LaYO3 (space group R-3, No. 148) by PET-OMat-S+D3(BJ) (machine-learned potential) -> mean phonon thermal conductivity κ_ph at a temperature of 300 K 6.409 W/m·K, basal-plane (⊥ c) lattice thermal conductivity at room temperature 6.565 W/m·K, phonon thermal conductivity along the c-axis at room temperature 6.097 W/m·K, average κ_L at room temperature (isotopically pure) 6.410 W/m·K